Q: What does PBEsol give for the barium copper phosphide BaCu2P2 (#129)?
A: The unit cell volume (10 atoms) is 174.8 Å³ and the volume per atom is 17.48 Å³.

Q: What does r2SCAN give for intermetallic Hf2Au4Cd3 (#164)?
A: The unit-cell volume (Z = 1) is 171.9 Å³ and the volume per atom is 19.10 Å³.

Q: What does r2SCAN give for WCoB (Pnma)?
A: The volume of the unit cell is 121.0 Å³ and the number of atoms in the cell is 12.

Task: estimate the PBEsol result for Pb2SnTiO6 (R3m).
Answer: unit cell volume (hexagonal axes) 389.3 Å³ and number of formula units Z 3